Computed values

compound & symmetry & system & theory & computed direct band gap [eV] \\
\hline
CaClI & C2/m & -1.5% uniaxial strain along [001] & SCAN & 4.658 \\